Computed values

r²SCAN gives C_Al-V_Al in alpha-aluminum(III) oxide [R-3c, rhombohedral] (remark: C_Al–v_Al(-5) may not be converged) a metastable transition level (5−/6−) above Ev of 6.47 eV.
HSE predicts that N on O's site next to Ta on Zr's site in monoclinic ZrO2 [P21/c] (remark: N_O–Ta_Zr(+8) may not be converged) has a metastable transition level (8+/7+) above Ev of 0.34 eV and a metastable transition level (8+/7+) below Ec of 4.86 eV.